First-principles data

Within rSCAN, Ba$_{2}$NbO$_{6}$Ta (P4/mmm) (1/1 SL) (remark: doubtful: it includes the strain energy of another functional's geometry) is found to have a formation energy of -3.19 eV/atom.
C$_{2}$Cr$_{3}$ (Pnma) was studied in r2SCAN meta-GGA, where its formation energy equals 0.00 eV/atom. Experimentally, C2Cr3 (Pnma) has a formation enthalpy of -87.8 kJ/mol (orthorhombic, 298 K).
Within DFT (PBE), rhombohedral BiI$_{3}$ is found to have a formation energy of -0.49 eV/atom. In the lab, BiI3 (R-3) shows a formation enthalpy of -0.391 eV/atom (298 K).
tetragonal O$_{3}$W (P4/ncc) was studied in r2SCAN+rVV10, where its formation energy equals -2.33 eV/atom. Experimentally, O3W (P21/c) has a formation enthalpy of -838.6 kJ/mol (298 K).